Q: What does DFT-r2SCAN give for BiCuOTe (P4/nmm, no. 129)?
A: The vibrational contribution to the entropy at 50 K is 32.0 J/(mol K), the vibrational contribution to the entropy at 100 K is 71.6 J/(mol K), the vibrational contribution to the entropy at 200 K is 126.8 J/(mol K), the vibrational contribution to the entropy at 298 K is 163.2 J/(mol K), the vibrational contribution to the entropy at 600 K is 230.8 J/(mol K) and the vibrational contribution to the entropy at 1000 K is 281.2 J/(mol K).